| crystal | space group | theory | remark | result |
|---|---|---|---|---|
| Cl4Fe2O | Cm, No. 8 | r2SCAN+U+rVV10 | - | magnetic moment 0.00 μB/formula unit |
| Ta2WO7 | P-1 | r2SCAN+rVV10 | - | magnetic moment 0.00 μB per formula unit |
| NbO8Se2Y | Cmce, No. 64 | r2SCAN | - | net moment per formula unit 0.00 μB |
| FeNi3Pt4 | I4/mmm, No. 139 | PBEsol | - | total spin moment 6.67 μB per formula unit |
| CuMg6O8Zn | P4/mmm, No. 123 | r2SCAN+U | - | magnetic moment 0.00 μB per formula unit |
| sodium triborate | Pc, No. 7 | PBE | - | total magnetic moment per formula unit 0.00 μB |
| EuH2LuO4 | P2_1/m, No. 11 | r2SCAN+rVV10 | the magnetic order is undecided | total spin moment 6.0 μB per formula unit |
| Ba2Rh2Sn | Immm, No. 71 | r2SCAN+rVV10 | - | total spin moment 0.00 μB per formula unit |
| Na3O3Sc | C2/m, No. 12 | r2SCAN | - | total magnetic moment per formula unit 0.00 μB |
| F6FeSn | R-3, No. 148 | r2SCAN | - | net moment 0.00 μB per formula unit |
| Ca3CoScO6 | R-3c | r2SCAN | - | magnetic moment 0.00 μB per formula unit |
| AlCu | P2_13, No. 198 | r2SCAN | - | net moment per formula unit 0.00 μB |
| BaO4Zn | I-42d, No. 122 | r2SCAN | - | magnetic moment per formula unit 0.00 μB |
| SnTi5 | Cmmm, No. 65 | r2SCAN | - | total magnetic moment 0.00 μB/formula unit |
| Ag4Fe5Ni | Pmmm, No. 47 | HISS | another spin order may be lower | net magnetic moment 16.68 μB/formula unit |
| ReTe6Zr2 | C2/m, No. 12 | rev-vdW-DF2 | doubtful; another spin order may be lower | magnetic moment per formula unit 0.95 μB |
| NiSc5Tl3 | P6_3/mcm, No. 193 | r2SCAN | - | magnetic moment per formula unit 0.00 μB |
| zincblende gallium(III) nitride | - | r2SCAN | - | magnetic moment 0.00 μB per formula unit |
| BBiMgO6Si | P2_1/c, No. 14 | HSE06 | - | magnetic moment per formula unit 0.00 μB |
| Cr2NiO6Sc | R3, No. 146 | SOGGA | another spin order may be lower | total magnetic moment 3.0 μB/formula unit |
| N6Ra5Si2 | P2_12_12_1, No. 19 | r2SCAN | - | magnetic moment per formula unit 0.00 μB |
| Ga-jadeite (GaNaO6Si2) | - | r2SCAN | - | net moment per formula unit 0.00 μB |
| Li5Hf13N16 | Pm | r2SCAN | - | magnetic moment per formula unit 0.00 μB |
| HfV4O6 | Pnma | r2SCAN+U | - | magnetic moment per formula unit 0.00 μB |
| VTaO4 | I-4m2 | PBE | other calculations of this phase find no net moment | total magnetic moment 1.94 μB/formula unit |
| lead magnesium tungstate | C2, No. 5 | r2SCAN | - | net moment per formula unit 0.00 μB |
| GeMnSr8 | P4/nmm, No. 129 | r2SCAN | - | magnetic moment 0.28 μB per formula unit |
| CrSn2O6 | Pca21 | r2SCAN+U+rVV10 | the magnetic order is undecided | magnetic moment per formula unit 2.00 μB |
| MoO3·H2O | P1, No. 1 | r2SCAN+D4 | - | net moment 0.00 μB/formula unit |
| Ga2N3Ti5 | R-3m, No. 166 | PBEsol | - | magnetic moment per formula unit 0.00 μB |
| HfN12Zr23 | Pmm2, No. 25 | r2SCAN | - | net magnetic moment per formula unit 0.00 μB |
| trirutile-type lithium hexafluoromolybdate(IV) | - | r2SCAN+U | the magnetic order is undecided | net moment 2.00 μB per formula unit |